{"formula": "Mo2IrRh", "sg": "P4/mmm, no. 123", "xc": "DFT (PBEsol)", "lowest zone-center optical phonon frequency (negative if imaginary) [cm^-1]": 125.9, "phonon-limited basal-plane resistivity at 300 K [μΩ cm]": 6.707, "phonon-limited electrical resistivity ρ_c at 300 K [μΩ cm]": 6.588, "dimensionless electron–phonon coupling λ_el-ph": 0.341, "electronic mean free path at T = 300 K [nm]": 13.16}
{"formula": "TiAuB", "sg": "Cmcm, no. 63", "xc": "DFT (r2SCAN)", "lowest zone-center optical phonon frequency (negative if imaginary) [cm^-1]": 100.8}
{"formula": "Mg2In3GaO8", "sg": "R-3m", "xc": "DFT (PBEsol)", "lowest zone-center optical phonon frequency (negative if imaginary) [cm^-1]": 84.43, "orientationally averaged electronic relative permittivity ε_r,∞": 4.010, "Tr(κ_L)/3 at 300 K [W/(m K)]": 16.12, "lattice thermal conductivity perpendicular to the c axis at 300 K [W/(m K)]": 16.22, "c-axis phonon thermal conductivity κ_ph at T = 300 K [W/(m K)]": 15.92, "orientation-averaged phonon thermal conductivity at 300 K for isotopically pure material [W/(m K)]": 16.17}
{"formula": "rock-salt ZnO", "sg": "Fm-3m", "case": "+1% uniaxial strain along [001]", "xc": "DFT (LDA)", "lowest zone-center optical phonon frequency (negative if imaginary) [cm^-1]": 207.6}
{"formula": "ordered Na0.8Cs0.2I", "sg": "Immm, no. 71", "xc": "hybrid DFT (HSE06)", "lowest zone-center optical phonon frequency (negative if imaginary) [cm^-1]": -35.40}
{"formula": "Nb8CuNi3Pt12", "sg": "R-3m, no. 166", "xc": "PET-OMat-S (machine-learned potential)", "lowest zone-center optical phonon frequency (negative if imaginary) [cm^-1]": -61.36}
{"formula": "Ag2ZnSiS4", "sg": "Pc", "case": "-3% uniaxial strain along [001]", "xc": "HISS", "lowest zone-center optical phonon frequency (negative if imaginary) [cm^-1]": 40.78}
{"formula": "ordered Cd0.2Hg0.8Se", "sg": "I-4, no. 82", "xc": "DFT (PBEsol)", "lowest zone-center optical phonon frequency (negative if imaginary) [cm^-1]": 24.18}
{"formula": "ordered BeCd0.5Hg0.5Te2", "sg": "I-4, no. 82", "xc": "MACE-MPA-0+D3(BJ) (machine-learned potential)", "lowest zone-center optical phonon frequency (negative if imaginary) [cm^-1]": 38.53}
{"formula": "CaZnAl4", "sg": "F-43m, no. 216", "xc": "PET-OMAD-S (machine-learned potential)", "lowest zone-center optical phonon frequency (negative if imaginary) [cm^-1]": -33.19}
{"formula": "LaAuGa2", "sg": "R-3m, no. 166", "case": "under biaxial strain of +3% in the (0001) plane", "xc": "DFT (PBEsol)", "lowest zone-center optical phonon frequency (negative if imaginary) [cm^-1]": 72.32}
{"formula": "MoSiSb", "sg": "I4mm, no. 107", "xc": "DFT (PBEsol)", "lowest zone-center optical phonon frequency (negative if imaginary) [cm^-1]": 145.3, "phonon-limited basal-plane resistivity at 300 K [μΩ cm]": 22.41, "phonon-limited electrical resistivity ρ_c at 300 K [μΩ cm]": 14.09, "dimensionless electron–phonon coupling λ_el-ph": 0.587, "electronic mean free path at T = 300 K [nm]": 5.961}
{"formula": "AuBiS2", "sg": "R-3m, no. 166", "xc": "PET-OMAD-S (machine-learned potential)", "lowest zone-center optical phonon frequency (negative if imaginary) [cm^-1]": 44.89}
{"formula": "BaYSe2F", "sg": "P4/mmm, no. 123", "xc": "PET-MAD-S 1.6+D3(BJ) (machine-learned potential)", "lowest zone-center optical phonon frequency (negative if imaginary) [cm^-1]": 46.11, "Tr(κ_L)/3 at 300 K [W/(m K)]": 1.675, "lattice thermal conductivity perpendicular to the c axis at 300 K [W/(m K)]": 1.671, "c-axis phonon thermal conductivity κ_ph at T = 300 K [W/(m K)]": 1.683, "orientation-averaged phonon thermal conductivity at 300 K for isotopically pure material [W/(m K)]": 1.687}
{"formula": "AuGaSe2", "sg": "P-4m2, no. 115", "xc": "DFT (r2SCAN)", "lowest zone-center optical phonon frequency (negative if imaginary) [cm^-1]": -38.18}
{"formula": "TiCdGa2", "sg": "P4/mmm, no. 123", "xc": "DFT (PBEsol)", "lowest zone-center optical phonon frequency (negative if imaginary) [cm^-1]": 116.7}
{"formula": "Zn4STe3", "sg": "Amm2", "xc": "DFT (r2SCAN)", "lowest zone-center optical phonon frequency (negative if imaginary) [cm^-1]": 45.60}
{"formula": "ScPd2Au", "sg": "P4/mmm, no. 123", "xc": "DFT (PBEsol)", "lowest zone-center optical phonon frequency (negative if imaginary) [cm^-1]": 124.1, "phonon-limited basal-plane resistivity at 300 K [μΩ cm]": 15.62, "phonon-limited electrical resistivity ρ_c at 300 K [μΩ cm]": 10.55, "dimensionless electron–phonon coupling λ_el-ph": 0.113, "electronic mean free path at T = 300 K [nm]": 51.95}
{"formula": "Sr2AuO2Br", "sg": "R-3m, no. 166", "xc": "PET-OMAD-S (machine-learned potential)", "lowest zone-center optical phonon frequency (negative if imaginary) [cm^-1]": 49.79, "Tr(κ_L)/3 at 300 K [W/(m K)]": 3.069, "lattice thermal conductivity perpendicular to the c axis at 300 K [W/(m K)]": 3.402, "c-axis phonon thermal conductivity κ_ph at T = 300 K [W/(m K)]": 2.402, "orientation-averaged phonon thermal conductivity at 300 K for isotopically pure material [W/(m K)]": 3.083}
{"formula": "Ti2RhAl3", "sg": "P3m1, no. 156", "xc": "DFT (r2SCAN)", "lowest zone-center optical phonon frequency (negative if imaginary) [cm^-1]": 53.63}
{"formula": "LaH2Br", "sg": "R-3m, no. 166", "xc": "DFT (LDA)", "lowest zone-center optical phonon frequency (negative if imaginary) [cm^-1]": 42.49}
{"formula": "AgScSiSe4", "sg": "I-4, no. 82", "xc": "PET-MAD-S 1.6 (machine-learned potential)", "lowest zone-center optical phonon frequency (negative if imaginary) [cm^-1]": 36.97}
{"formula": "MoN", "sg": "P63/mmc, no. 194", "xc": "HSE12s", "lowest zone-center optical phonon frequency (negative if imaginary) [cm^-1]": 127.8}
{"formula": "TiMoIrO9", "sg": "P4mm, no. 99", "xc": "SevenNet-l3i5 (machine-learned potential)", "lowest zone-center optical phonon frequency (negative if imaginary) [cm^-1]": -203.0}